{"compound": "tetragonal double perovskite Sr2ZnWO6", "system": "(112)-oriented surface, terminated by 2 O, with O beneath", "method": "r²SCAN", "outward shift δz of outer O atoms with respect to mid-slab [Å]": -0.09}
{"compound": "Nb3Al2N", "space_group": "P4132, no. 213", "system": "(100)-oriented surface, Nb-terminated, with Al beneath", "method": "r²SCAN", "outward shift δz of outer Nb atoms with respect to mid-slab [Å]": -0.12}
{"compound": "YSc3O6", "space_group": "P21/m, no. 11", "system": "(001)-oriented surface, O-terminated, with ScO beneath", "method": "r²SCAN", "outward shift δz of outer O atoms with respect to mid-slab [Å]": -0.05}
{"compound": "LaMg2Ni9", "space_group": "R-3m, no. 166", "system": "(01-12)-oriented surface, terminated by 3 Ni, with Mg beneath", "method": "r²SCAN", "outward shift δz of outer Ni atoms with respect to mid-slab [Å]": -0.12}
{"compound": "LaCuW2O8", "space_group": "P-1, no. 2", "system": "(010)-oriented surface, O-terminated, with O beneath", "method": "r²SCAN", "outward shift δz of outer O atoms with respect to mid-slab [Å]": 0.16}
{"compound": "BiCoO(AsO4)", "space_group": "P-1", "system": "(010) surface, ending in half a plane of O over Co", "method": "r2SCAN+U", "outward shift δz of outer O atoms with respect to mid-slab [Å]": 0.06}
{"compound": "Ni2Si", "space_group": "Pnma", "system": "(100) surface, ending in Ni over Ni and Si", "method": "r²SCAN", "outward shift δz of outer Ni atoms with respect to mid-slab [Å]": -0.18}
{"compound": "SrCuSF", "space_group": "P4/nmm, no. 129", "system": "(101)-oriented surface, S-terminated, with CuF beneath", "method": "r²SCAN", "outward shift δz of outer S atoms with respect to mid-slab [Å]": -0.12}
{"compound": "Ca6Al2O", "space_group": "C2/m, no. 12", "system": "(31-1)-oriented surface, Ca-terminated, with Ca and Ca beneath", "method": "r²SCAN", "outward shift δz of outer Ca atoms with respect to mid-slab [Å]": -0.13}
{"compound": "Rb2Co3S4", "space_group": "Ibam", "system": "(110) surface, ending in half a plane of Co over 2 S and Rb", "method": "r²SCAN", "outward shift δz of outer Co atoms with respect to mid-slab [Å]": -2.46}
{"compound": "LaRh2P2", "space_group": "P4/nmm, no. 129", "system": "(101)-oriented surface, terminated by a half layer of La, with RhP beneath", "method": "r²SCAN", "outward shift δz of outer La atoms with respect to mid-slab [Å]": -0.20}
{"compound": "orthorhombic Mn2B", "space_group": "Fddd", "system": "(111) surface, ending in Mn over 2 Mn", "method": "r²SCAN", "outward shift δz of outer Mn atoms with respect to mid-slab [Å]": 0.07}
{"compound": "wurtzstannite Cu2CdGeS4", "system": "(120)-oriented surface, Ge-terminated, with CuS beneath", "method": "r²SCAN", "outward shift δz of outer Ge atoms with respect to mid-slab [Å]": -0.83}
{"compound": "PtGa", "space_group": "P213, no. 198", "system": "(100)-oriented surface, PtGa-terminated, with PtGa beneath", "method": "r²SCAN", "outward shift δz of outer Ga atoms with respect to mid-slab [Å]": -0.11, "outward shift δz of outer Pt atoms with respect to mid-slab [Å]": -0.23}
{"compound": "Ba2Mg2P3", "space_group": "C2/m, no. 12", "system": "(10-1)-oriented surface, Mg-terminated, with BaP beneath", "method": "r2SCAN+rVV10", "outward shift δz of outer Mg atoms with respect to mid-slab [Å]": -0.36}
{"compound": "PrAuSn", "space_group": "P63/mmc, no. 194", "system": "(10-10)-oriented surface, terminated by a half layer of Pr, with AuSn beneath", "method": "r²SCAN", "outward shift δz of outer Pr atoms with respect to mid-slab [Å]": -0.48}
{"compound": "α-RuP4", "space_group": "P21/c", "system": "(010) surface, ending in P over P and Ru", "method": "r²SCAN", "outward shift δz of outer P atoms with respect to mid-slab [Å]": -0.05}
{"compound": "Zn2Ge3O8", "space_group": "P4332, no. 212", "system": "(100)-oriented surface, terminated by a half layer of Zn, with Ge3O8, 2 Zn, Ge3O8, 2 Zn, Ge3O8, 2 Zn and Ge3O8 beneath", "method": "r²SCAN", "outward shift δz of outer Zn atoms with respect to mid-slab [Å]": -0.66}
{"compound": "La5Au2", "space_group": "C2/c, no. 15", "system": "(001)-oriented surface, La-terminated, with Au beneath", "method": "r²SCAN", "outward shift δz of outer La atoms with respect to mid-slab [Å]": -0.35}
{"compound": "BiCoSeO6", "space_group": "P-31c", "system": "(0001) surface, ending in half a plane of Bi over 3 O", "method": "r2SCAN+U", "outward shift δz of outer Bi atoms with respect to mid-slab [Å]": -0.40}
{"compound": "Ca3Ga2As4", "space_group": "Pnnm, no. 58", "system": "(010)-oriented surface, Ca-terminated, with As beneath", "method": "r²SCAN", "outward shift δz of outer Ca atoms with respect to mid-slab [Å]": -0.24}
{"compound": "ordered NiGe0.5Si0.5", "space_group": "P21/m, no. 11", "system": "(100)-oriented surface, terminated by a half layer of Ni, with Si beneath", "method": "r²SCAN", "outward shift δz of outer Ni atoms with respect to mid-slab [Å]": -0.22}
{"compound": "Pb5(PO4)3Cl", "space_group": "P63/m", "system": "(10-12) surface, ending in O (out of Pb2O) over half a plane of Pb2O2, O, half a plane of Pb2P2O2, half a plane of Pb2O2, 2 Pb (out of Pb2O) and O", "method": "r²SCAN", "outward shift δz of outer O atoms with respect to mid-slab [Å]": -0.13}
{"compound": "Pd3Ga7", "space_group": "Im-3m", "system": "(110) surface, ending in half a plane of Ga over Pd", "method": "r²SCAN", "outward shift δz of outer Ga atoms with respect to mid-slab [Å]": -0.35}
{"compound": "CaCu2GaF8", "space_group": "C2/m", "system": "(110) surface, ending in Cu over F", "method": "r²SCAN", "outward shift δz of outer Cu atoms with respect to mid-slab [Å]": -0.85}
{"compound": "rock-salt ZnO", "space_group": "Fm-3m, no. 225", "system": "(311)-oriented surface, terminated by a half layer of O, with Zn beneath", "method": "r²SCAN", "outward shift δz of outer O atoms with respect to mid-slab [Å]": -0.02}
{"compound": "defect chalcopyrite CdGa2Te4", "system": "(110)-oriented surface, terminated by a half layer of CdGa, with Te beneath", "method": "r2SCAN+rVV10", "outward shift δz of outer Ga atoms with respect to mid-slab [Å]": -0.57, "outward shift δz of outer Cd atoms with respect to mid-slab [Å]": -1.06}
{"compound": "Ba3P14", "space_group": "P21/c, no. 14", "system": "(010)-oriented surface, terminated by a half layer of Ba, with P beneath", "method": "r²SCAN", "outward shift δz of outer Ba atoms with respect to mid-slab [Å]": -0.30}
{"compound": "ZrMnRh2", "space_group": "P4/mmm, no. 123", "system": "(001)-oriented surface, terminated by a half layer of Rh, with ZrMn beneath", "method": "r²SCAN", "outward shift δz of outer Rh atoms with respect to mid-slab [Å]": -0.36}
{"compound": "NdRuAsO", "space_group": "P4/nmm, no. 129", "system": "(100)-oriented surface, NdRuAsO-terminated, with NdRuAsO beneath", "method": "r²SCAN", "outward shift δz of outer Nd atoms with respect to mid-slab [Å]": -0.16, "outward shift δz of outer Ru atoms with respect to mid-slab [Å]": -0.13, "outward shift δz of outer As atoms with respect to mid-slab [Å]": 0.05, "outward shift δz of outer O atoms with respect to mid-slab [Å]": -0.02}
{"compound": "Ni2ZrSb", "space_group": "P63/mmc, no. 194", "system": "(10-12)-oriented surface, Ni-terminated, with NiZr beneath", "method": "r²SCAN", "outward shift δz of outer Ni atoms with respect to mid-slab [Å]": -0.39}
{"compound": "ordered Hg0.75Cd0.25Te", "space_group": "P-43m, no. 215", "system": "(100)-oriented surface, terminated by a half layer of Hg, with 2 Te beneath", "method": "r2SCAN+rVV10", "outward shift δz of outer Hg atoms with respect to mid-slab [Å]": -1.43}